First-principles data

Formula & Symmetry & Functional & Result \\
\hline
BaMg2Ag & Cmcm & r²SCAN & volume of the conventional unit cell 471.5 Å³; number of formula units Z 4 \\
InSbSe$_{2}$ & P4/mmm, #123 & r²SCAN & volume of the conventional unit cell (4 atoms) 104.1 Å³ \\
TlPt$_{4}$Tm & F-43m, #216 & r²SCAN & volume of the conventional unit cell (Z = 4) 438.0 Å³ \\
Cr$_{23}$C$_{6}$ & Fm-3m, #225 & GGA-PBEsol & volume of the conventional unit cell 1136 Å³; number of formula units Z 4; volume per atom 9.790 Å³ \\
Mo$_{3}$NbTi$_{2}$ & Pm, #6 & SOGGA & volume of the conventional unit cell (Z = 1) 93.88 Å³ \\
HfZr$_{4}$S$_{10}$ & Immm, #71 & GGA-PBEsol & volume of the conventional unit cell (30 atoms) 590.5 Å³ \\
Ti3C2Ga & P63/mmc & PET-OMAD-S (machine-learned potential) & volume of the conventional unit cell (Z = 2) 146.6 Å³ \\
Fe2Ni3 & C2/m & EAM (force field) & volume of the conventional unit cell (Z = 2) 106.0 Å³ \\
yttrium scandate & Pmn2$_{1}$, #31 & HSE & volume of the conventional unit cell 232.2 Å³; number of atoms in the cell 20 \\
Al$_{2}$LaCaSi$_{2}$ & P-6m2, #187 & r²SCAN & volume of the conventional unit cell (Z = 1) 136.4 Å³; volume per atom 22.74 Å³ \\
RhAl$_{3}$O$_{6}$ & R3, #146 & r²SCAN & volume of the conventional unit cell (hexagonal axes, 30 atoms) 271.2 Å³ \\
Cu$_{2}$CsI$_{3}$ & Cmcm, #63 & MS2 & volume of the conventional unit cell (Z = 4) 842.4 Å³ \\